| Crystal | Space group | Functional | m$_h$ at 24° to [100] [m0] | Hole effective mass along a direction 11° from [11$\bar{1}$] [m0] | Hole effective mass along a direction 6° from [1$\bar{1}$$\bar{1}$] [m0] |
|---|---|---|---|---|---|
| C14H12BrClOS | P1 | r²SCAN+rVV10 | 11 | 18 | 27 |